Simulation summary

We ran DFT (r2SCAN) on HfTiCu2 (space group Pmmn, no. 59) and found that its magnetic moment is 0.36 μB/atom. We ran DFT (r2SCAN) on silver zinc tin sulfide (Ag2ZnSnS4) (space group I-42m, no. 121) and found that its rms vibrational amplitude of silver along a single axis at T = 298 K is 0.187 Å, its rms vibrational amplitude of zinc along a single axis at T = 298 K is 0.125 Å, its rms vibrational amplitude of tin along a single axis at T = 298 K is 0.106 Å and its rms vibrational amplitude of sulfur along a single axis at T = 298 K is 0.122 Å. When TiO(SeO3) (space group C2/c, no. 15) is calculated with r2SCAN+D4, the lowest optic-mode frequency ω_opt,min is 71 1/cm, the highest phonon frequency at Γ with the non-analytical term correction is 933 1/cm, the summed width of the hyperbolic frequency windows is 580 1/cm and the lowest polar phonon frequency is 87 1/cm. We ran hybrid DFT (HSE06) on Sr2AgAs2 (space group C2/m, no. 12) and found that its theoretical band gap is 0.18 eV. We ran DFT (r2SCAN) on SrNi2Cu (space group R-3m, no. 166) and found that its formation energy is -0.02 eV per atom. We ran DFT (r2SCAN) on BAl4Sb5 (space group Cm) (remark: doubtful) and found that its mean high-frequency relative permittivity is 11.37 and its long-wavelength index of refraction (isotropic average) is 3.372. When Sr4Mg3F14 (space group P-62m, no. 189) is calculated with DFT (r2SCAN) (remark: has imaginary modes), the most negative vibrational frequency of the lattice is -88 1/cm, the ω_max is 581 1/cm and the highest LO phonon frequency at Γ is 580 1/cm. When K3Sc2InO6 (space group C2/m, no. 12) is calculated with r2SCAN shifted to the HSE06 gap, the refractive index n for 589 nm light polarised normal to (001) is 1.84, the n (E ∥ b, λ = 589 nm) is 1.93 and the n (E ∥ a, λ = 589 nm) is 1.93. We ran DFT (r2SCAN) on La2Pd3AuAl4 (space group P-4m2, no. 115) and found that its ρλ figure of merit along the worst transport axis is 26.9 ×10⁻¹⁶ Ω m². We ran DFT (r2SCAN) on the (10-1) surface of Be3V2O8 (space group C2) and found that its surface energy is 0.33 J/m^2. We ran DFT (r2SCAN) on BaCa2Pd9 (space group R-3m, no. 166) and found that its magnitude of the Ca quadrupole coupling constant is 0.628 MHz and its max. NQR freq. (Ca) is 0.135 MHz. We ran DFT (r2SCAN) on tetragonal calcium tungstate and found that its cohesive energy per atom is 6.43 eV per atom. We ran DFT (r2SCAN) on a dilute Ti solute in TiAg20Au15 (space group Pmm2) (remark: with the Ti on Ag) and found that its solution energy E_sol of the solute is -0.26 eV, its dopant ΔH_sol at saturation is 0.97 eV, its ΔV per solute atom is -0.2 Å^3 and its vacancy–solute binding energy Eb is 0.07 eV. We ran DFT (r2SCAN) on ZrNbPt4 (space group C2/m) and found that its Bader partial charge averaged over Zr sites is 1.91 e, its Bader partial charge averaged over Nb sites is 1.69 e and its Bader partial charge averaged over Pt sites is -0.90 e. We ran DFT (r2SCAN) on La2MgIr4Ge3 (space group P-4m2, no. 115) and found that its ωp is 3.65 eV, its rms electron group velocity at EF is 3.77 ×10⁵ m/s, its ρλ is 15.7 ×10⁻¹⁶ Ω m², its minimum plasma frequency is 3.21 eV, its plasma frequency along the direction where it is highest is 3.85 eV and its ρλ product along the best axis is 14.8 ×10⁻¹⁶ Ω m². We ran HISS on wurtzite cadmium sulphide (space group P63mc, no. 186) (on the r2SCAN+rVV10 structure) and found that its theoretical smallest valence-to-conduction band separation at the same k-point is 2.70 eV. As measured, it has a band gap of 2.5 eV (wurtzite, bulk). We ran hybrid DFT (HSE06) on CaCu2O4 (space group Fmmm, no. 69) and found that its theoretical smallest valence-to-conduction band separation at the same k-point is 2.65 eV. When the orthorhombic SiSe2(110)/tetragonal AgAlS2(101) heterojunction is calculated with r2SCAN+rVV10 with HSE06 band edges, the VBM of SiSe2 relative to AgAlS2 is -0.33 eV and the CBM of SiSe2 relative to AgAlS2 is -0.87 eV. When mobile electrons in Cu2HgGeTe2Se2 (space group C2, no. 5) is calculated with HSE06 with spin–orbit coupling, the absolute Seebeck coefficient S(T = 300 K) at doping level N = 1e+18 cm⁻³ is -164 μV K⁻¹, the absolute Seebeck coefficient S(T = 300 K) at doping level N = 1e+19 cm⁻³ is -106 μV K⁻¹ and the absolute Seebeck coefficient S(T = 300 K) at doping level N = 1e+20 cm⁻³ is -49 μV K⁻¹. When Ir(111)/ML WSe2 is calculated with r2SCAN+rVV10, the Wad (unrelaxed) is 1.030 J/m^2, the interlayer spacing at the contact is 2.53 Å, the contact work function is 5.610 eV and the vacuum-level shift ΔE_vac upon sheet adsorption is -1.159 eV. We ran r2SCAN+D3 on hcp lutetium and found that its elastic constant C33 is 103 GPa, its elastic constant C44 is 37.3 GPa and its elastic constant C66 is 33.8 GPa. Experimentally, it has a C33 of 80.86 GPa (hcp, single crystal, 300 K), a C44 of 27.34 GPa (hcp, single crystal, 198 K) and a C66 of 29.12 GPa (hcp, single crystal, 77.2 K). When an aluminum atom occupying a zirconium lattice site in Ca3HfZr2N6 (space group C2/m, no. 12) (in the growth that favours it most) is calculated with r2SCAN with HSE06 band edges, the defect formation energy at mid-gap is 2.32 eV. We ran HSEsol on Zn2Si2AsP3 (space group C2, no. 5) and found that its magnetic moment is 0.00 μB/atom. When infinite-layer LaNiO2 (-3% biaxial strain in the (100) plane, other dimensions held) is calculated with SevenNet-0 (machine-learned potential), the lowest ω_opt(Γ) (< 0 if imaginary) is -69.92 1/cm. We ran DFT (r2SCAN) on LaCoSi (space group P4/nmm) and found that its mean atomic volume is 20.2 A^3/atom. We ran DFT (r2SCAN) on SrYZn10 (space group Pmmm) and found that its mean atomic volume is 17.3 A^3/atom. When Y3IrPt2Sn3 (space group P-62m, no. 189) is calculated with DFT (r2SCAN), the unscreened plasma frequency is 3.6 eV, the Fermi-surface rms of the electron group velocity is 0.53 ×10⁶ m/s, the N(EF) for both spins is 0.38 per eV per atom, the λep is 0.22, the electron–phonon transport coupling constant λtr is 0.23 and the phonon energy at which the cumulative transport electron-phonon coupling reaches half its total is 14 meV. When a (101) slab of cesium tungstate (Cs2WO4) (space group Pnma, no. 62) (O termination above O, from the bulk band edges) is calculated with hybrid DFT (HSE06), the surface EA is 1.37 eV. When holes in MgMo2O7 (space group P21/c) is calculated with r2SCAN with spin–orbit coupling (remark: The holes are so heavy that they may hop rather than move in bands, which the calculation assumes), the absolute Seebeck coefficient S(T = 900 K) at doping level N = 1e+18 cm⁻³ is 869 μV K⁻¹, the absolute Seebeck coefficient S(T = 900 K) at doping level N = 1e+19 cm⁻³ is 671 μV K⁻¹, the absolute Seebeck coefficient S(T = 900 K) at doping level N = 1e+20 cm⁻³ is 472 μV K⁻¹ and the absolute Seebeck coefficient S(T = 900 K) at doping level N = 1e+21 cm⁻³ is 274 μV K⁻¹. We ran hybrid DFT (HSE06) on ZnTeO4 (space group P2/c, no. 13) and found that its κ_lat (a axis, 300 K, HSE06 BTE) is 4.74 W/m·K, its HSE06-BTE κl ∥ b at 300 K is 3.77 W/m·K, its c-axis κl at T = 300 K obtained by solving the BTE at the HSE06 level is 5.06 W/m·K, its mean free path above which phonons carry half of the heat at 300 K (Boltzmann transport, HSE06) is 15.8 nm, its mean phonon thermal conductivity κph at 300 K for isotopically pure material (Boltzmann transport, HSE06) is 4.62 W/m·K and its fractional four-phonon scattering rate Γ4/Γ_tot of heat-carrying phonons at 300 K from the HSE06 Boltzmann transport equation (BTE) is 15.9 %. When TmZn3P3 (space group P63/mmc, no. 194) is calculated with hybrid DFT (HSE06) (remark: 4f levels left out), the theoretical band gap is 0.87 eV. We ran BLYP on KRb2VO4 (space group I-42m, no. 121) (at 2.5 GPa) and found that its mean high-frequency relative permittivity is 2.813, its long-wavelength index of refraction (isotropic average) is 1.677 and its refractive index difference ne − no is -0.017.